First-principles data

## Mg₂C₃ [C2/m]
DFT-r2SCAN results
density: 2.58 g/cm³
energy above competing phases: 123 meV/atom
observed: density 2.58 g/cm³ (β, monoclinic)

## YGa₂ contact to 3C-SiC(110)
DFT-r2SCAN results
interface energy: 1.99 J/m²

## BaAu2Al3 [C2/m]
DFT-r2SCAN results
states at the Fermi level: 0.35 per eV per atom

## ZnDyCsSe₃ [Cmcm]
r2SCAN+rVV10 results
vibrational free energy (50 K): 21 meV/atom
vibrational free energy (100 K): 15 meV/atom
vibrational free energy (200 K): -12 meV/atom
vibrational free energy (298 K): -51 meV/atom
vibrational free energy (600 K): -213 meV/atom
vibrational free energy (1000 K): -488 meV/atom

## SrCl₂ [P4₂/mnm]
diffusion Monte Carlo on cohesion (with LDA's fixed nodes, against r2SCAN) results
correction by diffusion Monte Carlo to the cohesive energy: 0.01 eV per atom

## ordered ZrI₁.₅Cl₁.₅ [P6̄2m]
r2SCAN+rVV10 results
theoretical least direct gap: 0.37 eV
theoretical band gap with spin-orbit coupling: 0.31 eV

## Pu₂BaF₈ [P1̄]
DFT-HSE06 results
theoretical band gap: 3.56 eV

## tetragonal TeO₂(101) on top of tetragonal MgSb₂O₆(100)
r2SCAN+rVV10 results
work of separation: 0.80 J/m²
shortest distance across: 1.97 Å
interface dipole: -0.63 eV

## BaAu3Cu2 [P6/mmm], on the lattice of BaPt3Cu2
DFT-r2SCAN results
bulk modulus: 150 GPa

## LaYIr2Al [Imm2]
DFT-r2SCAN results
bulk modulus: 116 GPa

## Mg₅Sc₂Li [I4/mmm]
DFT-r2SCAN results
states at the Fermi level per eV per atom of its element (Sc 3d): 1.58

## ZnK₄As₂ [R3̄m], conduction-band electrons
HSE06 + spin-orbit coupling results
Seebeck coefficient at 600 K (doping 1e+18 per cm³): -410 μV/K
Seebeck coefficient at 600 K (doping 1e+19 per cm³): -219 μV/K
Seebeck coefficient at 600 K (doping 1e+20 per cm³): -74 μV/K

## Mg3La on SiGe(001)
DFT-r2SCAN results
interface energy: -0.35 J/m²

## β-Al₉Mn₃Si, dilute-limit As incorporation
DFT-r2SCAN results
remark: it replaces Al; with a chemical potential of -0.12 eV for the replaced atom
heat of solution from its element: 0.63 eV

## PtZr₂Ti [Ama2]
HISS results
theoretical band gap: 0.00 eV

## Sc₃MgY₃S₈ [R3̄m]
DFT-r2SCAN results
bulk modulus: 89 GPa

## Cs3TlMn2Cl8 [P-3m1]
r2SCAN+U+rVV10 results
energy of formation: -1.83 eV per atom

## Al₃Ni₂Nd [P6/mmm]
DFT-r2SCAN results
mean interband ε2 from 800 to 2500 nm: 18

## ordered Hg₀.₂₅Zn₀.₇₅Te [I4̄2m]
DD-r2SCANH with spin-orbit coupling results
excess of the least direct gap over the band gap by DD-r2SCANH: 0.00 eV

## Cu₃V [Fm3̄m]
PBEsol+DMFT results
largest lasting moment of a d shell in the paramagnet: 1.510 μB
largest instantaneous moment of a d shell: 2.522 μB
mass enhancement of the quasiparticles: 2.304

## zircon-type ScAsO4 [I41/amd]
DFT-r2SCAN results
energy above hull: 0.0 meV/atom
cohesive energy: 5.51 eV/atom
density: 4.41 g/cm³

## ordered InP₀.₇₅As₀.₂₅ [P3m1]
DFT-r2SCAN results
lowest optical phonon at the zone centre (negative if imaginary): 40.47 cm⁻¹

## Rh₂Mg₃Ca [P6/mmm]
DFT-r2SCAN results
width of hyperbolic range: 0.00 eV
mean interband ε2 from 800 to 2500 nm: 29

## SnBaSi₃O₉ [P6̄c2]
DFT-r2SCAN results
net moment: 0.00 μB per atom